Simulation summary

Within a model fitted to full electron-phonon transport (PBEsol, on bands fitted to HSE06's, with spin-orbit coupling), ordered GaTe0.25Se0.75 (space group P3m1) (carriers: holes) is found to have an optimal orientation-averaged p-type S²σ from a model fitted to full e-ph matrix elements of 6.1 μW/(cm K²). C3 Mg2 (space group C2/m) was studied in a model fitted to full electron-phonon transport (PBEsol, on bands fitted to HSE06's), where its optimal orientation-averaged p-type S²σ from a model fitted to full e-ph matrix elements equals 7.6 μW/(cm K²).